First-principles data

orthorhombic Cl5K2MoO [#62] by r²SCAN+U+rVV10 → ratio of bulk modulus to shear modulus 1.87, vl 3.39 km s⁻¹, S-wave velocity VS 1.90 km s⁻¹, average acoustic velocity 2.11 km s⁻¹, θ_Debye 217 K, minimum phonon thermal conductivity 0.48 W/(m·K)
orthorhombic CuPdTe [#62], start: r²SCAN by G0W0 from r²SCAN → τe at 2 eV (G₀W₀) 10.9 fs, electron λ_inel (2 eV, G₀W₀) 6.3 nm, hot-hole lifetime at 2 eV (G0W0) 5.1 fs, inelastic scattering length of holes at 2 eV in the G0W0 approximation 0.5 nm, electron λ_inel (5 eV, G₀W₀) 1.3 nm
orthorhombic AgSn2Te3 [#71] by r²SCAN+rVV10 → average volume per atom 28.6 Å3/atom
monoclinic AsHg3O5 [#14] by DFT (r2SCAN) → calculated Eg 1.92 eV
BaTi4O9 [Pmmn], Al on Ti's site, site 4e at 0.25 0.54 0.69, in the growth that favours it most by r²SCAN with HSE06 band edges (remark: further charges may be stable) → formation energy (charge +2, Fermi level at VBM) -0.97 eV, formation energy (charge -1, Fermi level at VBM) 2.78 eV
cubic Ag3Cd [#221], lattice parameters set to Ag3In values by WC (remark: doubtful) → ⟨vF⟩ 12.56 10⁵ m/s
monoclinic Cu2HgSeSiTe3 [#8] by r²SCAN+rVV10 → ratio of bulk modulus to shear modulus 2.48, vl 3.74 km s⁻¹, S-wave velocity VS 1.92 km s⁻¹, average acoustic velocity 2.15 km s⁻¹, θ_Debye 215 K, minimum phonon thermal conductivity 0.48 W/(m·K)
tetragonal Au2Nb2Ta [#139] by DFT (r2SCAN) → abs. cross section per particle volume (small sphere in water, 400–700 nm) 11 μm²/μm³, abs. cross section per particle volume (small sphere in water, 700–1350 nm) 4.3 μm²/μm³
orthorhombic ordered InAs0.25P0.75 [#38] by HSE06 with spin-orbit coupling → offset of the lowest direct bandgap above the fundamental bandgap (HSE06 hybrid functional with spin–orbit interaction) 0.00 eV, HSE06 band gap reduction due to spin-orbit coupling 0.06 eV
FrKS [P4/nmm] by r²SCAN+rVV10 → valence-band separation Ev1 − Ev2 0.00 eV
rhombohedral Cl6MoNi [#148], u: 6.5, double counting: following, kelvin: 600 by PBEsol+DMFT at 600 K with U = 6.5 eV → magnetic-ion contribution to the states at the poorer edge of the DMFT gap (0 if there is no gap or a wide band sets it) 0.00 %
monoclinic INaO6Pb2 [#14], electrons in the conduction band by r²SCAN with spin–orbit coupling → thermopower S with 1e+18 carriers/cm³ at 300 K -509 μV K⁻¹, thermopower S with 1e+19 carriers/cm³ at 300 K -314 μV K⁻¹, thermopower S with 1e+20 carriers/cm³ at 300 K -140 μV K⁻¹, thermopower S with 1e+21 carriers/cm³ at 300 K -62 μV K⁻¹